formula & symmetry & functional & cell volume per atom [Å^3/atom] \\
\hline
KMnO2 & Pmn21 & r2SCAN+U+rVV10 & 13.1 \\
CsTlTeS$_2$ & Cc & r2SCAN+rVV10 & 31.9 \\